{"formula": "a-Al0.8Ge0.2O1.6/GaN insulator-semiconductor interface", "xc": "dielectric-dependent PBE0", "remark": "a learned potential made the glass", "calculated band gap of the dielectric [eV]": 6.796}
{"formula": "a-Zr0.9Al0.1O1.95/Si insulator-semiconductor interface", "xc": "dielectric-dependent PBE0", "remark": "a learned potential made the glass; this method failed its lab check", "calculated band gap of the dielectric [eV]": 5.645}